Al3RuMn2 (P4/mmm, No. 123) / hybrid DFT (HSE06) / near-Fermi-level density of states (DOS, window half-width ≈ 0.4 eV): 0.256 states/eV per atom / DOS spin polarization near EF: -40.82 % / largest atomic spin magnetic moment: 3.976 μ_B
CaMnFeNbN4 (P-421m) / DFT (r2SCAN) / theoretical density: 5.23 g cm⁻³ / energy relative to the most stable decomposition products: 36 meV per atom / crystal binding energy relative to isolated atoms: 5.30 eV atom⁻¹
TaKS5 (P2_1/c, No. 14), O at the S position (OS), crystallographic site 4e at (0.2, 0.22, 0.81), synthesis conditions most favoring the defect / r²SCAN with HSE06 band edges / energy of defect formation with the Fermi level at the gap centre: 1.48 eV
IrAsS (Pca2_1, No. 29) / DFT (r2SCAN) / theoretical density: 10.13 g cm⁻³ / energy relative to the most stable decomposition products: -166 meV per atom / crystal binding energy relative to isolated atoms: 5.02 eV atom⁻¹; vs observed: IrAsS (pyrite-type derivative): density = 10.23 g/cm³ (298 K, X-ray density)